First-principles data

Within r2SCAN, ZnGa₂SiAs₄ (I-42m, #121) is found to have a NLO coefficient d_powder of 83.6 pm/V, a largest second-harmonic generation d coefficient for all-parallel polarisations of 114 pm/V and a Miller δ of 0.076 pm/V.

Within r2SCAN, BaY₆Si₃B₆O₂₄F₂ (P3m1, #156) is found to have a NLO coefficient d_powder of 2.02 pm/V, a largest second-harmonic generation d coefficient for all-parallel polarisations of 3.58 pm/V and a Miller δ of 0.192 pm/V.

the bismuth vanadium oxide Bi₄V₂O₁₁ (Cm, #8) was studied in r2SCAN, where its NLO coefficient d_powder equals 7.84 pm/V, its largest second-harmonic generation d coefficient for all-parallel polarisations equals 10.1 pm/V and its Miller δ equals 0.084 pm/V.

BaZnTe2O7 (Ama2) was studied in r2SCAN, where its NLO coefficient d_powder equals 2.88 pm/V, its largest second-harmonic generation d coefficient for all-parallel polarisations equals 6.88 pm/V and its Miller δ equals 0.109 pm/V.

Sr₃GeO₅ (I4cm, #108) was studied in r2SCAN, where its NLO coefficient d_powder equals 0.49 pm/V, its largest second-harmonic generation d coefficient for all-parallel polarisations equals 0.95 pm/V and its Miller δ equals 0.035 pm/V.